According to DFT-r2SCAN, K$_{3}$TmNb$_{2}$O$_{8}$ in P$\bar{3}$m1, No. 164 has a heat of formation of -2.86 eV/atom.
At the r2SCAN+rVV10 and r2SCAN level, ordered Mg$_{0.25}$Cd$_{0.75}$Se in P$\bar{4}$3m, No. 215 shows a max. thickness-shear k² of 2.9 %, a largest effective e$_{31}$ of a substrate-clamped film of 0.25 C/m2 and a (e$_{31}$,f²/ε)_max of 0.8 GPa.
According to DFT-r2SCAN, SrMg$_{2}$ZnIn in I4mm, No. 107 has an average Sr Bader charge of 1.35 e, an average Mg Bader charge of 1.25 e, an average Zn Bader charge of -1.90 e and an average In Bader charge of -1.96 e.
At the DFT-r2SCAN level, $\mathrm{V_{O}}$-mediated $\mathrm{N_{O}}$ diffusion in lanthanum sesquioxide (La$_{2}$O$_{3}$) (hexagonal, q=+1) (remark: this method missed its lab check) shows a hopping barrier within the (0 0 1) plane of 0.72 eV.
According to PET-MAD-S 1.6 (machine-learned potential), Cs$_{4}$RbCuSb$_{2}$ in R$\bar{3}$m, No. 166 (+1% uniaxial strain along [1-100]) has an average volume per atom of 43.4 Å³ per atom.
At the r2SCAN shifted to the HSE06 gap level, Li$_{5}$BiS$_{4}$ in Immm, No. 71 shows a zero-frequency electronic refractive index of 2.43, an ε$_{∞}$ of 5.93, a real part of the complex refractive index at 589 nm of 2.63, an optical anisotropy Δn in the long-wavelength limit of 0.062, a double refraction for 589 nm light of 0.101 and a direct absorption edge (α = 1 μm⁻¹) of 2.71 eV.
According to DFT-r2SCAN, Hf$_{2}$Ga$_{2}$Al in Fdd2, No. 43 has an average volume per atom of 17.5 Å³ per atom.
At the DFT-r2SCAN level, AgCuAl$_{2}$S$_{4}$ in I$\bar{4}$2m, No. 121 shows a κ$_{ph}$,a (300 K, r2SCAN BTE) of 4.16 W/mK, a κ$_{lat}$,b (300 K, BTE, r2SCAN) of 4.16 W/mK, a c-axis lattice thermal conductivity at 300 K from the Boltzmann transport equation with r2SCAN of 1.99 W/mK, a Λ at κ$_{cum}$/κ$_{L}$ = 0.5 (r2SCAN phonon BTE, 300 K) of 18.4 nm, a Tr(κ$_{L}$)/3 of the isotopically pure material at 300 K (BTE, r2SCAN functional) of 3.45 W/mK and a four-phonon contribution to the total scattering rate of heat-carrying phonons at 300 K (BTE, r2SCAN) of 18.9 %.